First-principles data

Formula, Method, Cell volume V [Å³], Number of atoms in the cell
normal spinel magnesium orthostannate, DFT (r2SCAN), 628.7, 56